Task: estimate the PET-OMAD-S+D3(BJ) (machine-learned potential) result for Cs2Sn2Cl3I3 (space group Pmmm).
Answer: volume of the conventional unit cell 378.2 Å³ and number of atoms in the cell 10

Q: What does r²SCAN+rVV10 give for Er₅Sb₃ (space group Pnma, orthorhombic)?
A: The volume of the unit cell (32 atoms) is 852.5 Å³ and the volume per atom is 26.64 Å³.

Task: estimate the PET-OMat-S (machine-learned potential) result for TiVSi₄ (space group F222, orthorhombic).
Answer: unit cell volume (Z = 4) 323.2 Å³

Task: estimate the r2SCAN meta-GGA result for LiMn8Ge3 (space group Imm2).
Answer: conventional cell volume 332.4 Å³ and number of formula units Z 2

Q: What does r²SCAN+SOC give for GaScN2 (space group C2/m)?
A: The cell volume (24 atoms) is 251.6 Å³.

Task: estimate the r2SCAN meta-GGA result for α-ThSi2-type LaSi2 (space group I41/amd).
Answer: unit-cell volume 262.3 Å³ and number of formula units Z 4

Task: estimate the r2SCAN meta-GGA result for Ta₅W₆Mo (space group Immm, orthorhombic).
Answer: cell volume V (Z = 2) 398.3 Å³

Q: What does HSE06+D3(BJ) give for Sn₅GeAs₆ (space group Cm, monoclinic)?
A: The cell volume is 606.3 Å³ and the number of formula units Z is 2.

Q: What does r2SCAN meta-GGA give for Ba₂MgB₆O₁₂ (space group R3̄m, rhombohedral)?
A: The cell volume V (hexagonal axes, 63 atoms) is 645.8 Å³.

Q: What does PET-OMat-S (machine-learned potential) give for hexagonal Ni₂P?
A: The cell volume V is 99.96 Å³ and the number of formula units Z is 3.

Q: What does r2SCAN meta-GGA give for Y₄Pt₂Zn (space group R3̄m, rhombohedral)?
A: The unit cell volume (hexagonal axes, 21 atoms) is 502.7 Å³ and the volume per atom is 23.94 Å³.

Task: estimate the MACE-MPA-0 (machine-learned potential) result for TiTaSi₂ (space group Pmm2, orthorhombic).
Answer: unit-cell volume (Z = 1) 60.67 Å³

Q: What does DFT (PBEsol) give for MnNb₂O₇ (space group C2/c, monoclinic)?
A: The unit-cell volume is 436.4 Å³ and the number of atoms in the cell is 40.

Q: What does r2SCAN meta-GGA give for In₂GaAlAs₄ (space group P4̄m2, tetragonal)?
A: The unit cell volume is 204.1 Å³ and the number of formula units Z is 1.

Task: estimate the PET-OMat-S (machine-learned potential) result for BaAl2Si2 (space group P-3m1).
Answer: volume of the conventional unit cell 123.4 Å³ and number of atoms in the cell 5

Q: What does optB86b-vdW give for 2H-WTe₂ (space group P6₃/mmc, hexagonal)?
A: The conventional cell volume is 152.4 Å³ and the number of formula units Z is 2.